We ran DFT (PBEsol) on trigonal HfN₃W₂ [P-3m1] and found that its unit-cell volume (6 atoms) is 62.61 Å³. When rhombohedral CeP₂Y [R-3m] is calculated with r2SCAN meta-GGA, the cell volume (hexagonal axes, Z = 3) is 292.2 Å³.